{"compound": "Mg4B6O12Te", "space_group": "I-43m", "method": "PBEsol, at 300 K with vibrations", "volume at 300 K with vibrations by PBEsol [Å³ per atom]": 10.50}